{"compound": "HfTiPd2Ni2Al2", "space_group": "Pmn2_1, #31", "method": "GGA-PBEsol", "calculated band gap [eV]": 0.00}
{"compound": "La2PdO4", "space_group": "Cmce, #64", "method": "r2SCAN meta-GGA", "calculated band gap [eV]": 0.37}